{"compound": "babingtonite (Ca2Fe2Si5O14(OH))", "experiment": "density 3.36 g/cm³ (babingtonite, approximate, natural mineral)", "method": "r2SCAN+U", "elastic shear modulus [GPa]": 54.1, "elastic modulus [GPa]": 138, "ν": 0.27, "D_calc [g/cm^3]": 3.38, "hydrostatic bulk modulus [GPa]": 97.9, "A^U": 0.60}